{"formula": "tetragonal Sr2TeF2", "sg": "I4/mmm", "xc": "PET-MAD-S 1.6 (machine-learned potential)", "unit-cell volume (Z = 2) [Å³]": 227.2, "volume per atom [Å³]": 22.72}
{"formula": "tetragonal Cs3RbS2", "sg": "P-4m2", "xc": "SevenNet-l3i5 (machine-learned potential)", "cell volume [Å³]": 272.7, "number of formula units Z": 1}
{"formula": "rhombohedral Pb4CdSe2Te3", "sg": "R3m", "xc": "GFN1-xTB (tight binding)", "cell volume V (hexagonal axes, Z = 3) [Å³]": 845.1, "volume per atom [Å³]": 28.17}
{"formula": "MoFe2Ni5", "sg": "I4/mmm", "xc": "r²SCAN", "remark": "doubtful", "volume of the unit cell (16 atoms) [Å³]": 183.1, "volume per atom [Å³]": 11.45}
{"formula": "orthorhombic RbPbCl3", "sg": "Cmcm", "xc": "r2SCAN+rVV10", "unit cell volume [Å³]": 612.8, "number of formula units Z": 4, "volume per atom [Å³]": 30.64}
{"formula": "orthorhombic CSe2", "sg": "Cmce", "xc": "r2SCAN+D3(BJ)", "unit cell volume (Z = 4) [Å³]": 346.1}
{"formula": "cubic KF", "sg": "Fm-3m", "xc": "PBE+D3(BJ)", "volume of the conventional unit cell [Å³]": 152.9, "number of atoms in the cell": 8}
{"formula": "InGaSe2", "sg": "I222", "xc": "PET-OMAD-S (machine-learned potential)", "volume of the unit cell [Å³]": 390.4, "number of formula units Z": 4}
{"formula": "trigonal Na2H6PtO6", "sg": "P-3", "xc": "vdW-DF-cx", "conventional cell volume (15 atoms) [Å³]": 131.4}
{"formula": "PbSn3O4", "sg": "Cm", "xc": "rev-vdW-DF2", "unit cell volume [Å³]": 290.7, "number of atoms in the cell": 16}
{"formula": "AlAs", "xc": "LAK", "volume of the unit cell (Z = 4) [Å³]": 188.3}
{"formula": "cubic Ca3Mg", "sg": "Pm-3m", "xc": "r²SCAN", "unit cell volume [Å³]": 147.1, "number of formula units Z": 1}
{"formula": "triclinic YPS4", "sg": "P-1", "xc": "rev-vdW-DF2", "unit cell volume [Å³]": 280.8, "number of formula units Z": 2}
{"formula": "rhombohedral CdZnC2S6", "sg": "R-3", "xc": "r2SCAN+rVV10", "volume of the unit cell (hexagonal axes) [Å³]": 549.9, "number of formula units Z": 3}
{"formula": "tetragonal ordered Ga0.5Al0.5Sb", "sg": "P-4m2", "xc": "r²SCAN", "unit cell volume [Å³]": 116.6, "number of atoms in the cell": 4}
{"formula": "hexagonal ScRu6P4", "sg": "P-6m2", "xc": "AM05", "conventional cell volume (Z = 1) [Å³]": 146.9}
{"formula": "HfNbC2", "sg": "Imma", "xc": "MACE-MPA-0 (machine-learned potential)", "conventional cell volume [Å³]": 382.2, "number of atoms in the cell": 32}
{"formula": "Ce2NiS4", "sg": "P21/m", "xc": "r²SCAN", "conventional cell volume [Å³]": 289.9, "number of formula units Z": 2, "volume per atom [Å³]": 20.71}
{"formula": "tetragonal PtGe", "sg": "P4/nmm", "xc": "optB88-vdW", "volume of the conventional unit cell [Å³]": 67.81, "number of atoms in the cell": 4, "volume per atom [Å³]": 16.95}
{"formula": "monoclinic Hf2Te3SeCl4", "sg": "Cm", "xc": "SevenNet-l3i5+D3(BJ) (machine-learned potential)", "unit cell volume [Å³]": 542.2, "number of formula units Z": 2}
{"formula": "orthorhombic SrCuOS", "sg": "Pmmm", "xc": "GGA-PBEsol", "unit cell volume (4 atoms) [Å³]": 70.88}
{"formula": "NbPt7B", "sg": "P4/mcc", "xc": "DFT-LDA", "conventional cell volume (Z = 4) [Å³]": 520.9, "volume per atom [Å³]": 14.47}
{"formula": "tetragonal Rb2MgCdAs2", "sg": "P-4m2", "xc": "r2SCAN+rVV10", "conventional cell volume [Å³]": 170.5, "number of formula units Z": 1, "volume per atom [Å³]": 28.42}
{"formula": "trigonal Ta3Co3Cu4", "sg": "P3m1", "xc": "PET-OMat-S (machine-learned potential)", "cell volume V [Å³]": 138.6, "number of formula units Z": 1}